{"formula": "SrAl3", "sg": "R-3m", "xc": "DFT (r2SCAN)", "volume per atom [Å³ per atom]": 21.9}
{"formula": "C13H15ClN2O", "sg": "P2_1", "xc": "r²SCAN+rVV10", "volume per atom [Å³ per atom]": 8.9}
{"formula": "SiGe", "sg": "P-6m2", "case": "+0.5% biaxial strain in the (0001) plane", "xc": "MACE-MPA-0 (machine-learned potential)", "volume per atom [Å³ per atom]": 22.0}
{"formula": "ScW2", "sg": "Fd-3m", "xc": "DFT (r2SCAN)", "volume per atom [Å³ per atom]": 18.4}
{"formula": "W5B21", "sg": "P6_3/m", "xc": "rVV10", "volume per atom [Å³ per atom]": 8.7}
{"formula": "Li3Al3SbAsTe2Br2", "sg": "Pmm2", "xc": "r²SCAN+rVV10", "volume per atom [Å³ per atom]": 26.6}
{"formula": "Cu2BrCl3", "sg": "C2/m", "xc": "r²SCAN+rVV10", "volume per atom [Å³ per atom]": 22.1}
{"formula": "Pb2ZrHfO6", "sg": "R3m", "xc": "DFT (r2SCAN)", "volume per atom [Å³ per atom]": 14.6}